Calculated properties

Compound & Symmetry & Case & Theory & Remark & Result \\
\hline
Ca2 Ga12 Rh1 & P4/mmm & - & r²SCAN & - & field gradient Vzz (Ca) 1.05 ×10²¹ V/m²; field gradient's asymmetry (Ca) 0.00; quadrupole coupling size (Ca) 1.04 MHz; highest NQR line (Ca) 0.222 MHz \\
NiSiTe & Pca21 & - & r2SCAN with spin–orbit coupling & The undoped crystal's own electrons and holes change the coefficient by 10 μV/K or more up to 10²¹ per cm³ at 300 K, up to 10²¹ at 600 K and up to 10²¹ at 900 K, and the second set's often at heavier doping and lower temperature too. Those values hang on the overlap, and on giving electrons and holes the same relaxation time. r2SCAN can close a real gap. HSE06 gives these bands no gap & undoped conductivity over relaxation time (c, 300 K) 38 ×10¹⁸ per Ω m s; undoped conductivity over relaxation time (c, 600 K) 44 ×10¹⁸ per Ω m s; undoped conductivity over relaxation time (c, 900 K) 52 ×10¹⁸ per Ω m s \\
1T-ZrS2 & P-3m1 & As on S's site & the study of a defect (r2SCAN+rVV10, against HSE06's band edges) & - & defect's formation energy in mid-gap, under the growth that favours it 1.64 eV \\
Cu$_2$ZnSn$_{0.125}$Ge$_{0.875}$S$_4$ & I$\bar{4}$ & statistically disordered mixed crystal & HSE & - & gaps to the conduction edge at other points (zone-boundary point k = (0.5, 0.5, 0)) 2.00 eV \\